Crystal; Space group; System; Method; Remark; Result
δ1-molybdenum mononitride; -; -; PBEsol+DMFT; -; "largest long-lived d-shell local moment in the paramagnetic state 0.095 μB; max. instantaneous d moment 1.698 μB"
PrNi5; P6/mmm; ε_biax = +0.8% in the (0001) plane; PBEsol+DMFT; -; "largest long-lived d-shell local moment in the paramagnetic state 0.172 μB; max. instantaneous d moment 1.030 μB; quasiparticle mass enhancement 1.752"
AuCuFe2O4; P-6m2; ε_biax = -1.2% in the (0001) plane; PBEsol+DMFT; -; "largest long-lived d-shell local moment in the paramagnetic state 4.733 μB; max. instantaneous d moment 4.758 μB"
Cu2Cr3AsS8; R-3m; -; PBEsol+DMFT; -; "largest long-lived d-shell local moment in the paramagnetic state 2.876 μB; max. instantaneous d moment 3.153 μB"
nickel monoaluminide; Pmmn; -; PBEsol+DMFT; -; "largest long-lived d-shell local moment in the paramagnetic state 0.058 μB; max. instantaneous d moment 0.958 μB; quasiparticle mass enhancement 1.224"
CoNiAg; P3m1; -; PBEsol+DMFT; -; "largest long-lived d-shell local moment in the paramagnetic state 1.376 μB; max. instantaneous d moment 1.783 μB; quasiparticle mass enhancement 3.924"
TaMn4Zn; F-43m; neutral point defect Zn_{Ta}, 24-atom simulation cell; PBEsol+DMFT; -; "largest long-lived d-shell local moment in the paramagnetic state 0.744 μB; max. instantaneous d moment 2.120 μB"
(100) HoTiGe surface; P4/nmm; d_slab = 4.0 Å; PBEsol+DMFT; -; "largest long-lived d-shell local moment in the paramagnetic state 0.636 μB; max. instantaneous d moment 1.738 μB; quasiparticle mass enhancement 1.430"
Pd2Ni; I4/mmm; ε_[001] = +1%, uniaxial; PBEsol+DMFT; -; "largest long-lived d-shell local moment in the paramagnetic state 0.739 μB; max. instantaneous d moment 1.064 μB"
Ni7Ge; P-6m2; ε_biax = +2.4% in the (0001) plane; PBEsol+DMFT; -; "largest long-lived d-shell local moment in the paramagnetic state 0.338 μB; max. instantaneous d moment 1.042 μB; quasiparticle mass enhancement 2.030"
vanadyl molybdate; P4/n; point defect Zr_{Mo}, site fraction 1/4; PBEsol+DMFT; doubtful: differences from other cells or methods may come from unequal k-meshes, smearings or other settings; "largest long-lived d-shell local moment in the paramagnetic state 0.253 μB; max. instantaneous d moment 1.510 μB"
Ir3RuSe8; R-3; -; PBEsol+DMFT; -; "largest long-lived d-shell local moment in the paramagnetic state 0.117 μB; max. instantaneous d moment 1.350 μB; quasiparticle mass enhancement 1.020"
D022-Mn3Ga; I4/mmm; -; PBEsol+DMFT; not the ground state; "largest long-lived d-shell local moment in the paramagnetic state 2.734 μB; max. instantaneous d moment 3.137 μB"
Ti3NbCo4; R-3m; -; PBEsol+DMFT; -; "largest long-lived d-shell local moment in the paramagnetic state 0.319 μB; max. instantaneous d moment 1.768 μB; quasiparticle mass enhancement 1.421"
ZrRuCo4; F-43m; ε_biax = +1% in the (001) plane; PBEsol+DMFT; -; "largest long-lived d-shell local moment in the paramagnetic state 0.581 μB; max. instantaneous d moment 1.565 μB; quasiparticle mass enhancement 1.786"
TaMnNiRh5; Pmmm; -; PBEsol+DMFT; -; "largest long-lived d-shell local moment in the paramagnetic state 3.734 μB; max. instantaneous d moment 3.880 μB"